Crystal & Symmetry & Method & Remark & Magnetic moment [μB/formula unit] \\
\hline
χ-WCo₃ & - & MS1 & other calculations of this phase find no net moment & 1.79 \\
Li₂Ag₂SiTe₄ & Ccce & DFT-r2SCAN & - & 0.00 \\
cubic perovskite SrMnO₃ & - & r2SCAN+U & - & 0.00 \\
Ba₃Ca₃Mo₂N₈ & P2₁2₁2₁ & DFT-r2SCAN & - & 0.00 \\